crystal & space group & system & functional & remark & result \\
\hline
Ca$_4$Pd$_2$Au intermetallic & R$\bar{3}$m & - & r2SCAN+SOC & - & formation energy -0.64 eV/atom \\
Sr$_2$Pd$_6$InSb (strontium palladium indium antimonide) & C2/m & - & r2SCAN & - & formation energy -0.60 eV/atom \\
Au$_3$Sb (gold antimonide) & Pm$\bar{3}$m & - & r2SCAN & - & real part of the dielectric constant at a wavelength of 633 nm -12; absorptive part ε$_2$ of the complex permittivity for 633 nm light 24 \\
Sc$_5$Ag$_4$Sn intermetallic & P4/mmm & in the Sc$_5$Ag$_4$Al lattice & r2SCAN+SOC & doubtful: the average over energy may be far from the value at the Fermi level itself, and can even change the other way & DOS within ~0.2 eV of E$_F$ 0.771 states/eV per atom \\
cubic ZrRh$_3$(110) grown on monoclinic Sr$_2$B$_2$O$_5$(001) & - & - & r2SCAN+rVV10 & - & shortest nearest-neighbor distance across the interface 2.18 Å; interface dipole (ID) 2.11 eV \\
La$_2$Cu$_2$Al$_3$ intermetallic & C2/m & - & r2SCAN & - & CIE 1976 lightness 81; a* -1; b* value 0.00; CIELAB chroma C* 1 \\
MgAu$_5$Al$_2$ intermetallic & Cmmm & - & optPBE-vdW & - & calculated bandgap energy 0.00 eV \\
SrBi$_5$O$_9$ (strontium bismuth oxide) & P1 & - & HSE06 & - & max. abs. magnetic moment per O atom (within atomic spheres) 0.37 μB \\
Cu2ZnO3 & Pmmn & - & r2SCAN shifted to the HSE06 gap & - & threshold energy for direct absorption of 1 per micrometer 3.68 eV; calculated excess of the optical onset over the energy gap 0.35 eV; threshold energy for direct absorption of 10 per micrometer 3.77 eV; α$_{dir}$(589 nm) 0.00 per μm; photovoltaic efficiency limit of a 0.5 μm film from direct optical transitions 0.6 % \\
Ca3Cu2O4Cl2 & I4/mmm & at 300 K & r2SCAN & - & a-axis lattice thermal conductivity of a single 100 nm grain 4.3 W/(m K); intragranular κ$_{lat}$ along the b axis (grain size 100 nm) 4.3 W/(m K); single-grain lattice thermal conductivity κ$_l$ (c axis, 100 nm grain) 1.1 W/(m K) \\
AlSe$_2$ (aluminum selenide) & C2/m & - & r2SCAN+rVV10 & elastically unstable & elastic constant C$_{44}$ 3.3 GPa; elastic constant C$_{55}$ 19.2 GPa; elastic constant C$_{66}$ 3.2 GPa; elastic constant C$_{15}$ 0.6 GPa; elastic constant C$_{25}$ -1.6 GPa; elastic constant C$_{35}$ 8.2 GPa \\
Nb6WAl & Amm2 & - & r2SCAN & - & unscreened plasma energy of the conduction electrons 4.17 eV; lowest principal unscreened plasma frequency 3.27 eV; lowest plasmon energy 21.49 eV; −ε$_1$/ε$_2$ at 633 nm 0.35; solar absorptance of an opaque sample 34 %; daylight transmittance of a 10 nm film 17 % \\
germanium (Ge) & - & Sb–vacancy pair (E center) & HSE06 & - & binding energy for Fermi energy at the valence band edge (positive if bound) 0.88 eV; binding energy for Fermi energy at mid-gap (positive if bound) 1.20 eV; binding energy for Fermi energy at the conduction band edge (positive if bound) 1.57 eV; binding energy for neutral defects (positive if bound) 1.63 eV \\
Sr$_3$MgPtO$_6$ (strontium magnesium platinum oxide) & R$\bar{3}$c & missing O atom & HSE06 & further charges may be stable & double donor level (+/2+) above E$_v$ 0.35 eV; double donor level (+/2+) below E$_c$ 4.14 eV; donor level (0/+) above E$_v$ 1.37 eV; donor ionization energy (0/+) 3.12 eV \\
Cd4ZnO5 & I4 & - & r2SCAN + SOC & The undoped crystal's own electrons and holes change the coefficient by 10 μV/K or more up to 10¹⁹ per cm³ at 300 K, up to 10²⁰ at 600 K and up to 10²⁰ at 900 K, and the second set's often at heavier doping and lower temperature too. Those values, of which some even have their sign reversed, hang on the gap, and on giving electrons and holes the same relaxation time. r2SCAN usually makes a gap too narrow. HSE06 gives these bands a gap of 1.05 eV & a-axis electrical conductivity per relaxation time σ/τ of the undoped material at room temperature 0.074 ×10¹⁸ per Ω m s; a-axis electrical conductivity per relaxation time σ/τ of the undoped material at 600 K 1.3 ×10¹⁸ per Ω m s; a-axis electrical conductivity per relaxation time σ/τ of the undoped material at 900 K 3.9 ×10¹⁸ per Ω m s; intrinsic c-axis conductivity per unit relaxation time (σ$_c$/τ) at room temperature 0.067 ×10¹⁸ per Ω m s; intrinsic c-axis conductivity per unit relaxation time (σ$_c$/τ) at T = 600 K 1.3 ×10¹⁸ per Ω m s; intrinsic c-axis conductivity per unit relaxation time (σ$_c$/τ) at T = 900 K 3.9 ×10¹⁸ per Ω m s \\
InTi$_4$N$_2$S & P$\bar{6}$m2 & - & r2SCAN & - & number of electrons in occupied 5s states per In atom 1.2; occupied In 5s band center relative to the Fermi level -5.92 eV; number of electrons in occupied 5p states per In atom 2.3; occupied In 5p band center relative to the Fermi level -3.18 eV; number of electrons in occupied 3d states per Ti atom 2.7; occupied Ti 3d band center relative to the Fermi level -2.86 eV \\
Cs$_3$Sc$_2$ThTe$_6$ (cesium scandium thorium telluride) & C2/m & - & r2SCAN+rVV10 & - & mean Bader effective charge Q$_B$ of Cs 0.73 e; mean Bader effective charge Q$_B$ of Sc 1.67 e; mean Bader effective charge Q$_B$ of Th 2.00 e; mean Bader effective charge Q$_B$ of Te -1.26 e \\
CsNaH2I4 & I422 & - & r2SCAN & without LO-TO splitting & ω$_{max}$(Γ) 746 1/cm \\
KSrN$_4$ (potassium strontium nitride) & I4$_1$/amd & - & r2SCAN+rVV10 & - & crystal density 3.14 g/cm^3; ΔE vs. competing phases 42 meV per atom; energy of cohesion 4.13 eV/atom; density of states at the Fermi energy 0.40 per eV per atom \\
Ta$_5$MnFe$_4$ intermetallic & P4/mmm & - & r2SCAN + SOC & - & orbital moment μ$_L$ of Mn for spins parallel to the a axis -0.008 μB \\
Hf$_2$Pd$_2$Au intermetallic & Cmcm & (001)-oriented surface, thickness t = 9.7 Å & r2SCAN & - & electron work function 4.23 eV \\
Cr$_2$CdC (chromium cadmium carbide) & R3m & - & PBEsol & - & elastic stiffness c12 83.45 GPa; elastic stiffness c13 97.51 GPa; elastic stiffness c33 286.0 GPa; elastic stiffness c44 85.52 GPa; largest atomic spin magnetic moment 0.396 μB; Poisson's ratio (Hill) 0.244 \\
BaSr$_2$CaPt intermetallic & P4/mmm & - & r2SCAN & - & formation energy -0.43 eV/atom \\
monoclinic Lu$_2$SiO$_5$(20$\bar{1}$)/tetragonal HfO$_2$(100) & - & - & r2SCAN+rVV10 with HSE06 band edges & - & valence band offset (film relative to the substrate) -0.110 eV; conduction band offset (film relative to the substrate) 0.102 eV \\
CaZnPH & R$\bar{3}$m & - & PBEsol & - & θ$_D$^el 488.8 K \\
CrSn$_2$Se$_4$ (chromium tin selenide) & Pbam & - & r2SCAN & - & elastic constant C$_{44}$ 14.6 GPa; elastic constant C$_{55}$ 2.6 GPa; elastic constant C$_{66}$ 20.8 GPa \\
Zr$_4$RhGa intermetallic & I422 & - & PBEsol & - & resistivity ρ at 300 K 72.1 μΩ cm \\
I41md TaAs(001) on Fm-3m TiN(100), fit 2 & - & - & r2SCAN+rVV10 & - & shortest nearest-neighbor distance across the interface 2.15 Å \\
SrAgAsO4 & Cmcm & Mo on As's site, in equilibrium with the phases into which the crystal would decompose & r2SCAN with HSE06 band edges & further charges may be stable & defect formation energy at mid-gap 0.88 eV \\
Li8SnPbO8 & Amm2 & - & r2SCAN & - & m$_e$* 0.60 m0 \\
SnSi4C & Imm2 & neutral Si vacancy (site 2 of 4), 30-atom cell, from the pure elements & LDA & doubtful: it includes the strain energy of another functional's geometry & E$_f$ 0.43 eV \\
luzonite Ga$_{0.75}$Al$_{0.25}$As & - & Ga self-interstitial, in the growth limit that most favours this defect & r2SCAN with HSE06 band edges & further charges may be stable & E$_{form}$ at the VBM (q = +2) 1.79 eV; E$_{form}$ at the VBM (q = +1) 1.82 eV \\